K4OCl2 (space group I4/mmm) / r2SCAN / net moment: 0.00 μB per atom
zinc monosulfide (ZnS) (space group F-43m, #216), cell parameters taken from ZnSe / PBE / hole mass (harmonic mean over directions): 0.326 m_e [experiment: unstrained ZnS (zincblende, F-43m): hole mass 0.59 m_e (300 K)]
PbAlGeH (space group P3m1, #156) / PET-OMAD-S (machine-learned potential) / lowest optical phonon at the zone centre (negative if imaginary): 17.31 cm⁻¹
MgAl2Se4 (space group Fd-3m, #227) / r2SCAN / energy of formation: -1.12 eV per atom